{"formula": "tetragonal potassium gadolinium telluride (KGdTe4)", "sg": "#125", "xc": "r²SCAN+rVV10", "highest phonon frequency [cm-1]": 181, "mean phonon frequency [cm-1]": 98, "Debye temperature of the mean phonon frequency [K]": 188, "widest phonon gap [cm-1]": 13, "zero point energy [meV/atom]": 18.2, "isochoric specific heat at 298 K [J/(g K)]": 0.207}